DFT results

Ag2In2TeSe3 (#5) was studied in HSE06+SOC, where its intrinsic Seebeck coefficient along the direction of highest electrical conductivity at 600 K equals -502 μV K⁻¹, its intrinsic Seebeck coefficient along the direction of highest electrical conductivity at 900 K equals -347 μV K⁻¹, its S (undoped, second-best conducting axis, 600 K) equals -554 μV K⁻¹, its S (undoped, second-best conducting axis, 900 K) equals -376 μV K⁻¹, its intrinsic S at T = 600 K along the principal axis with the smallest σ equals -563 μV K⁻¹ and its intrinsic S at T = 900 K along the principal axis with the smallest σ equals -380 μV K⁻¹.
Within HSE06+SOC, Sr2SnSbP (#11) is found to have an undoped Seebeck coefficient at 600 K of -525 μV K⁻¹ and an undoped Seebeck coefficient at 900 K of -362 μV K⁻¹.
LaInTe2 (Amm2) was studied in HSE06+SOC, where its intrinsic Seebeck coefficient along the a axis at 300 K equals -538 μV K⁻¹, its intrinsic Seebeck coefficient along the a axis at 600 K equals -282 μV K⁻¹, its intrinsic Seebeck coefficient along the a axis at 900 K equals -179 μV K⁻¹, its intrinsic Sbb(600 K) equals 51 μV K⁻¹ and its intrinsic Sbb(900 K) equals 45 μV K⁻¹.
Within r2SCAN+SOC, BaSrSn (#62) (remark: The undoped crystal's own electrons and holes change the coefficient by 10 μV/K or more up to 10¹⁹ per cm³ at 600 K and up to 10²⁰ at 900 K, and the second set's often at heavier doping and lower temperature too. Those values, of which some even have their sign reversed, hang on the gap, and on giving electrons and holes the same relaxation time. r2SCAN usually makes a gap too narrow. HSE06 gives these bands a gap of 0.33 eV) is found to have an intrinsic Seebeck coefficient along the a axis at 300 K of 126 μV K⁻¹, an intrinsic Seebeck coefficient along the a axis at 600 K of 60 μV K⁻¹, an intrinsic Seebeck coefficient along the a axis at 900 K of 12 μV K⁻¹, an intrinsic Sbb(300 K) of -220 μV K⁻¹, an intrinsic Sbb(600 K) of -178 μV K⁻¹ and an intrinsic Sbb(900 K) of -147 μV K⁻¹.
Within HSE06+SOC, SrAgScTe3 (#11) is found to have an undoped Seebeck coefficient at 900 K of -45 μV K⁻¹.
Ge2SeS (#26) was studied in HSE06+SOC, where its intrinsic Sbb(900 K) equals -466 μV K⁻¹ and its intrinsic Seebeck coefficient along the c axis at 900 K equals -535 μV K⁻¹.
Within r2SCAN+SOC, CuGa3As2Te2 (#115) (remark: The undoped crystal's own electrons and holes change the coefficient by 10 μV/K or more up to 10¹⁹ per cm³ at 600 K and up to 10¹⁹ at 900 K, and the second set's often at heavier doping and lower temperature too. Those values, of which some even have their sign reversed, hang on the gap, and on giving electrons and holes the same relaxation time. r2SCAN usually makes a gap too narrow. HSE06 gives these bands a gap of 0.80 eV) is found to have an intrinsic Seebeck coefficient along the a axis at 300 K of -303 μV K⁻¹, an intrinsic Seebeck coefficient along the a axis at 600 K of -189 μV K⁻¹, an intrinsic Seebeck coefficient along the a axis at 900 K of -144 μV K⁻¹, an intrinsic Seebeck coefficient along the c axis at 300 K of -461 μV K⁻¹, an intrinsic Seebeck coefficient along the c axis at 600 K of -288 μV K⁻¹ and an intrinsic Seebeck coefficient along the c axis at 900 K of -251 μV K⁻¹.
Within r2SCAN+SOC, TmAuSn (#216) (remark: The undoped crystal's own electrons and holes change the coefficient by 10 μV/K or more up to 10²⁰ per cm³ at 300 K, up to 10²⁰ at 600 K and up to 10²⁰ at 900 K, and the second set's often at heavier doping and lower temperature too. Those values, of which some even have their sign reversed, hang on the overlap, and on giving electrons and holes the same relaxation time. r2SCAN can close a real gap. In the DFT code and without spin-orbit coupling, HSE06 gives these bands a gap of 0.19 eV) is found to have an undoped Seebeck coefficient at 300 K of -36 μV K⁻¹, an undoped Seebeck coefficient at 600 K of -38 μV K⁻¹ and an undoped Seebeck coefficient at 900 K of -40 μV K⁻¹.
HgZnSe2 (#115) was studied in r2SCAN+SOC (remark: The undoped crystal's own electrons and holes change the coefficient by 10 μV/K or more up to 10¹⁸ per cm³ at 600 K and up to 10¹⁹ at 900 K, and the second set's often at heavier doping and lower temperature too. Those values, of which some even have their sign reversed, hang on the gap, and on giving electrons and holes the same relaxation time. r2SCAN usually makes a gap too narrow. HSE06 gives these bands a gap of 0.79 eV), where its undoped Seebeck coefficient at 300 K equals -442 μV K⁻¹, its undoped Seebeck coefficient at 600 K equals -228 μV K⁻¹ and its undoped Seebeck coefficient at 900 K equals -156 μV K⁻¹.
SmMgTl (#189) was studied in HSE06, where its intrinsic Seebeck coefficient along the a axis at 300 K equals 5 μV K⁻¹, its intrinsic Seebeck coefficient along the a axis at 600 K equals 6 μV K⁻¹, its intrinsic Seebeck coefficient along the a axis at 900 K equals -3 μV K⁻¹, its intrinsic Seebeck coefficient along the c axis at 300 K equals -25 μV K⁻¹, its intrinsic Seebeck coefficient along the c axis at 600 K equals -41 μV K⁻¹ and its intrinsic Seebeck coefficient along the c axis at 900 K equals -36 μV K⁻¹.
Within r2SCAN+SOC, Sr2Sn(Se4)(OH)6·6H2O (P-1) (remark: The undoped crystal's own electrons and holes change the coefficient by 10 μV/K or more up to 10¹⁸ per cm³ at 600 K and up to 10¹⁹ at 900 K, and the second set's often at heavier doping and lower temperature too. Those values, of which some even have their sign reversed, hang on the gap, and on giving electrons and holes the same relaxation time. r2SCAN usually makes a gap too narrow. HSE06 gives these bands a gap of 1.45 eV) is found to have an undoped Seebeck coefficient at 600 K of -528 μV K⁻¹ and an undoped Seebeck coefficient at 900 K of -388 μV K⁻¹.
Within r2SCAN+SOC, 6H-ZnSe (P63mc) is found to have an undoped Seebeck coefficient at 900 K of -752 μV K⁻¹.
LiZnSb (lithium zinc antimonide) (#216) was studied in r2SCAN+SOC (remark: The undoped crystal's own electrons and holes change the coefficient by 10 μV/K or more up to 10¹⁸ per cm³ at 900 K, and the second set's often at heavier doping and lower temperature too. Those values hang on the gap, and on giving electrons and holes the same relaxation time. r2SCAN usually makes a gap too narrow. HSE06 gives these bands a gap of 1.17 eV), where its undoped Seebeck coefficient at 600 K equals -14 μV K⁻¹ and its undoped Seebeck coefficient at 900 K equals -47 μV K⁻¹.
Within r2SCAN+SOC, Mg2ZnP2 (#156) is found to have an intrinsic Seebeck coefficient along the a axis at 900 K of -556 μV K⁻¹ and an intrinsic Seebeck coefficient along the c axis at 900 K of -91 μV K⁻¹.
Within r2SCAN+SOC, Ba3SiO (#74) (remark: The undoped crystal's own electrons and holes change the coefficient by 10 μV/K or more up to 10¹⁸ per cm³ at 300 K, up to 10¹⁹ at 600 K and up to 10²⁰ at 900 K, and the second set's often at heavier doping and lower temperature too. Those values hang on the gap, and on giving electrons and holes the same relaxation time. r2SCAN usually makes a gap too narrow. HSE06 gives these bands a gap of 0.34 eV) is found to have an undoped Seebeck coefficient at 300 K of 32 μV K⁻¹, an undoped Seebeck coefficient at 600 K of 6 μV K⁻¹ and an undoped Seebeck coefficient at 900 K of -3 μV K⁻¹.
Within r2SCAN+SOC, SrCaMgSbP (#36) (remark: The undoped crystal's own electrons and holes change the coefficient by 10 μV/K or more up to 10¹⁸ per cm³ at 900 K, and the second set's often at heavier doping and lower temperature too. Those values hang on the gap, and on giving electrons and holes the same relaxation time. r2SCAN usually makes a gap too narrow. HSE06 gives these bands a gap of 1.39 eV) is found to have an intrinsic Seebeck coefficient along the a axis at 600 K of -297 μV K⁻¹, an intrinsic Seebeck coefficient along the a axis at 900 K of -205 μV K⁻¹, an intrinsic Sbb(600 K) of -490 μV K⁻¹, an intrinsic Sbb(900 K) of -353 μV K⁻¹, an intrinsic Seebeck coefficient along the c axis at 600 K of -252 μV K⁻¹ and an intrinsic Seebeck coefficient along the c axis at 900 K of -195 μV K⁻¹.
Within r2SCAN+SOC, Tl2PbZrS4 (#15) (remark: The undoped crystal's own electrons and holes change the coefficient by 10 μV/K or more up to 10¹⁸ per cm³ at 900 K, and the second set's often at heavier doping and lower temperature too. Those values hang on the gap, and on giving electrons and holes the same relaxation time. r2SCAN usually makes a gap too narrow. HSE06 gives these bands a gap of 1.19 eV) is found to have an intrinsic Seebeck coefficient along the direction of highest electrical conductivity at 600 K of 72 μV K⁻¹, an intrinsic Seebeck coefficient along the direction of highest electrical conductivity at 900 K of 61 μV K⁻¹, a S (undoped, second-best conducting axis, 600 K) of -131 μV K⁻¹, a S (undoped, second-best conducting axis, 900 K) of -86 μV K⁻¹, an intrinsic S at T = 600 K along the principal axis with the smallest σ of -53 μV K⁻¹ and an intrinsic S at T = 900 K along the principal axis with the smallest σ of -36 μV K⁻¹.
Within r2SCAN+SOC, NiPd3S4 (#84) (remark: The undoped crystal's own electrons and holes change the coefficient by 10 μV/K or more up to 10¹⁸ per cm³ at 300 K, up to 10²⁰ at 600 K and up to 10²¹ at 900 K, and the second set's often at heavier doping and lower temperature too. Those values, of which some even have their sign reversed, hang on the gap, and on giving electrons and holes the same relaxation time. r2SCAN usually makes a gap too narrow. HSE06 gives these bands a gap of 1.06 eV) is found to have an undoped Seebeck coefficient at 300 K of -198 μV K⁻¹, an undoped Seebeck coefficient at 600 K of -211 μV K⁻¹ and an undoped Seebeck coefficient at 900 K of -195 μV K⁻¹.
Within HSE06+SOC, AlSiTe3 (#162) is found to have an undoped Seebeck coefficient at 900 K of -260 μV K⁻¹.
Tl2CS3 (thallium(I) trithiocarbonate) (#15) was studied in r2SCAN+SOC, where its undoped Seebeck coefficient at 900 K equals -290 μV K⁻¹.
Within r2SCAN+SOC, PdGeO4 (#12) is found to have an undoped Seebeck coefficient at 900 K of -461 μV K⁻¹.
LaTeF (#194) was studied in HSE06+SOC, where its undoped Seebeck coefficient at 900 K equals -311 μV K⁻¹.
Within r2SCAN+SOC, BaPb (#63) (remark: The undoped crystal's own electrons and holes change the coefficient by 10 μV/K or more up to 10²¹ per cm³ at 300 K, up to 10²¹ at 600 K and up to 10²¹ at 900 K, and the second set's often at heavier doping and lower temperature too. Those values, of which some even have their sign reversed, hang on the overlap, and on giving electrons and holes the same relaxation time. r2SCAN can close a real gap. HSE06 gives these bands no gap) is found to have an intrinsic Seebeck coefficient along the c axis at 300 K of -9 μV K⁻¹, an intrinsic Seebeck coefficient along the c axis at 600 K of -18 μV K⁻¹ and an intrinsic Seebeck coefficient along the c axis at 900 K of -29 μV K⁻¹.
Cs2YbCl4 (#139) was studied in r2SCAN+SOC (remark: The undoped crystal's own electrons and holes change the coefficient by 10 μV/K or more up to 10¹⁹ per cm³ at 300 K, up to 10²¹ at 600 K and up to 10²¹ at 900 K, and the second set's often at heavier doping and lower temperature too. Those values, of which some even have their sign reversed, hang on the gap, and on giving electrons and holes the same relaxation time. r2SCAN usually makes a gap too narrow; The holes are so heavy that they may hop rather than move in bands, which the calculation assumes), where its undoped Seebeck coefficient at 300 K equals -461 μV K⁻¹, its undoped Seebeck coefficient at 600 K equals -234 μV K⁻¹ and its undoped Seebeck coefficient at 900 K equals -194 μV K⁻¹.
Within HSE06+SOC, YIrGe2 (#71) is found to have an intrinsic Seebeck coefficient along the a axis at 300 K of -1 μV K⁻¹, an intrinsic Seebeck coefficient along the a axis at 600 K of -1 μV K⁻¹, an intrinsic Seebeck coefficient along the a axis at 900 K of 0 μV K⁻¹, an intrinsic Sbb(300 K) of -15 μV K⁻¹, an intrinsic Sbb(600 K) of -37 μV K⁻¹ and an intrinsic Sbb(900 K) of -46 μV K⁻¹.
Within r2SCAN+SOC, Re2SbO6 (#15) (remark: The undoped crystal's own electrons and holes change the coefficient by 10 μV/K or more up to 10²¹ per cm³ at 300 K, up to 10²¹ at 600 K and up to 10²¹ at 900 K, and the second set's often at heavier doping and lower temperature too. Those values, of which some even have their sign reversed, hang on the overlap, and on giving electrons and holes the same relaxation time. r2SCAN can close a real gap. HSE06 gives these bands no gap) is found to have an intrinsic Seebeck coefficient along the direction of highest electrical conductivity at 300 K of -4 μV K⁻¹, an intrinsic Seebeck coefficient along the direction of highest electrical conductivity at 600 K of -4 μV K⁻¹, an intrinsic Seebeck coefficient along the direction of highest electrical conductivity at 900 K of -2 μV K⁻¹, a S (undoped, second-best conducting axis, 300 K) of -15 μV K⁻¹, a S (undoped, second-best conducting axis, 600 K) of -26 μV K⁻¹ and a S (undoped, second-best conducting axis, 900 K) of -27 μV K⁻¹.
BaPt (#194) was studied in HSE06+SOC, where its intrinsic Seebeck coefficient along the a axis at 300 K equals -23 μV K⁻¹, its intrinsic Seebeck coefficient along the a axis at 600 K equals -32 μV K⁻¹, its intrinsic Seebeck coefficient along the a axis at 900 K equals -30 μV K⁻¹, its intrinsic Seebeck coefficient along the c axis at 300 K equals -3 μV K⁻¹, its intrinsic Seebeck coefficient along the c axis at 600 K equals -8 μV K⁻¹ and its intrinsic Seebeck coefficient along the c axis at 900 K equals -10 μV K⁻¹.
Within HSE06+SOC, Ga2Te2Se (#9) is found to have an intrinsic Seebeck coefficient along the direction of highest electrical conductivity at 900 K of -600 μV K⁻¹, a S (undoped, second-best conducting axis, 900 K) of -307 μV K⁻¹ and an intrinsic S at T = 900 K along the principal axis with the smallest σ of 251 μV K⁻¹.
Within r2SCAN+SOC, Zr3Pt4Sb4 (#121) (remark: The undoped crystal's own electrons and holes change the coefficient by 10 μV/K or more up to 10¹⁸ per cm³ at 900 K, and the second set's often at heavier doping and lower temperature too. Those values hang on the gap, and on giving electrons and holes the same relaxation time. HSE06 gives these bands a gap of 1.31 eV) is found to have an undoped Seebeck coefficient at 600 K of 87 μV K⁻¹ and an undoped Seebeck coefficient at 900 K of 5 μV K⁻¹.
ReTe2 (rhenium ditelluride) (#2) was studied in r2SCAN+SOC (remark: The undoped crystal's own electrons and holes change the coefficient by 10 μV/K or more up to 10¹⁹ per cm³ at 600 K and up to 10²⁰ at 900 K, and the second set's often at heavier doping and lower temperature too. Those values hang on the gap, and on giving electrons and holes the same relaxation time. r2SCAN usually makes a gap too narrow. HSE06 gives these bands a gap of 0.81 eV), where its intrinsic S at T = 300 K along the principal axis with the smallest σ equals 26 μV K⁻¹, its intrinsic S at T = 600 K along the principal axis with the smallest σ equals 95 μV K⁻¹ and its intrinsic S at T = 900 K along the principal axis with the smallest σ equals 109 μV K⁻¹.
Hf3PN6 (#36) was studied in HSE06+SOC, where its undoped Seebeck coefficient at 300 K equals 1 μV K⁻¹, its undoped Seebeck coefficient at 600 K equals 6 μV K⁻¹ and its undoped Seebeck coefficient at 900 K equals 10 μV K⁻¹.
Within r2SCAN+SOC, tetragonal LaBiOS2 (remark: The undoped crystal's own electrons and holes change the coefficient by 10 μV/K or more up to 10¹⁸ per cm³ at 600 K and up to 10¹⁹ at 900 K, and the second set's often at heavier doping and lower temperature too. Those values, of which some even have their sign reversed, hang on the gap, and on giving electrons and holes the same relaxation time. r2SCAN usually makes a gap too narrow. HSE06 gives these bands a gap of 0.68 eV) is found to have an intrinsic Seebeck coefficient along the a axis at 300 K of -202 μV K⁻¹, an intrinsic Seebeck coefficient along the a axis at 600 K of -135 μV K⁻¹, an intrinsic Seebeck coefficient along the a axis at 900 K of -129 μV K⁻¹, an intrinsic Seebeck coefficient along the c axis at 300 K of 728 μV K⁻¹, an intrinsic Seebeck coefficient along the c axis at 600 K of 541 μV K⁻¹ and an intrinsic Seebeck coefficient along the c axis at 900 K of 571 μV K⁻¹.